Computed values

crystal; symmetry; system; theory; remark; result
AuRb₃SeS; R3c, rhombohedral; on the lattice of K3AuSeS; TPSSh; -; computed minimum vertical band gap 3.328 eV
TeO₂; Ima2, orthorhombic; -; DFT-r2SCAN; -; "C44 28.6 GPa; C55 9.2 GPa; C66 15.8 GPa"
SrNd₃N; Pm3̄m, cubic; -; PBEsol+U; -; magnetic moment 2.14 μB/atom
TiTl₂Cl₅F; I4mm, tetragonal; -; r²SCAN+rVV10; -; energy spacing of the two uppermost valence bands 0.30 eV
PrP₅; P2₁/m, monoclinic; at 300 K; DFT-r2SCAN; -; "phonon frequency below which 50% of the heat is carried for a grain size of 100 nm 73 1/cm; phonon frequency below which 90% of the heat is carried for a grain size of 100 nm 162 1/cm"
hydromagnesite (Mg₅(CO₃)₄(OH)₂·4H₂O); -; -; r²SCAN+rVV10; -; "m_e*[010] 0.60 m0; electron effective mass along c 0.62 m0; conduction-band effective mass along the bc-plane normal 0.72 m0"
film of hexagonal NbSe₂(0001) on hexagonal LiO(0001); -; -; r²SCAN+rVV10 with HSE06 band edges; this method failed a lab check: a barrier's change between two metals on one substrate; "E_c − E_F at the interface 3.27 eV; E_F − E_v at the interface 1.09 eV"
WZrCu₆S₈; F4̄3m, cubic; -; DFT-HSE06; -; computed band gap including spin-orbit coupling 2.13 eV